{"formula": "Cu3VSeS3", "sg": "R3m", "case": "at 300 K", "xc": "r²SCAN", "phonon frequency below which 50% of the heat is carried for a grain size of 100 nm [cm^-1]": 54, "phonon frequency below which 90% of the heat is carried for a grain size of 100 nm [cm^-1]": 79}
{"formula": "magnesium cadmium sulfide (Mg4CdS5)", "sg": "I-4m2, no. 119", "case": "for T = 600 K", "xc": "r²SCAN", "phonon frequency below which 50% of the heat is carried for a grain size of 100 nm [cm^-1]": 100, "phonon frequency below which 90% of the heat is carried for a grain size of 100 nm [cm^-1]": 187}
{"formula": "scandium niobate (ScNbO4)", "sg": "Pnc2, no. 30", "case": "for T = 300 K", "xc": "r²SCAN", "phonon frequency below which 50% of the heat is carried for a grain size of 100 nm [cm^-1]": 101, "phonon frequency below which 90% of the heat is carried for a grain size of 100 nm [cm^-1]": 276}
{"formula": "strontium zinc bismuth antimonide (Sr2ZnBiSb)", "sg": "Cmc2_1, no. 36", "case": "for T = 300 K", "xc": "r2SCAN+rVV10", "phonon frequency below which 50% of the heat is carried for a grain size of 100 nm [cm^-1]": 34, "phonon frequency below which 90% of the heat is carried for a grain size of 100 nm [cm^-1]": 107}
{"formula": "BaCoP2O8", "sg": "R-3, no. 148", "case": "for T = 300 K", "xc": "r2SCAN+U", "phonon frequency below which 50% of the heat is carried for a grain size of 100 nm [cm^-1]": 101, "phonon frequency below which 90% of the heat is carried for a grain size of 100 nm [cm^-1]": 347}
{"formula": "aluminum sulfide (Al2S3)", "sg": "Cc, no. 9", "case": "for T = 300 K", "xc": "r²SCAN", "phonon frequency below which 50% of the heat is carried for a grain size of 100 nm [cm^-1]": 80, "phonon frequency below which 90% of the heat is carried for a grain size of 100 nm [cm^-1]": 181}
{"formula": "barium tantalum oxide (Ba2Ta2O7)", "sg": "Cmcm, no. 63", "case": "for T = 300 K", "xc": "r²SCAN", "phonon frequency below which 50% of the heat is carried for a grain size of 100 nm [cm^-1]": 112, "phonon frequency below which 90% of the heat is carried for a grain size of 100 nm [cm^-1]": 358}
{"formula": "vanadium molybdenum selenide (VMo3Se8)", "sg": "P-6m2, no. 187", "case": "for T = 300 K", "xc": "r2SCAN+rVV10", "phonon frequency below which 50% of the heat is carried for a grain size of 100 nm [cm^-1]": 84, "phonon frequency below which 90% of the heat is carried for a grain size of 100 nm [cm^-1]": 141}